{"formula": "P-3m1 SrZn2P2(0001) on Fd-3m C(110)", "xc": "r2SCAN+rVV10", "minimum distance across the interface d_min [Å]": 1.95}
{"formula": "MgHfCo2", "sg": "Fm-3m", "xc": "r²SCAN", "plasma frequency ωp [eV]": 3.01, "√⟨v_F²⟩ [×10⁵ m/s]": 3.66, "bulk resistivity × electron mean free path [×10⁻¹⁶ Ω m²]": 21.2}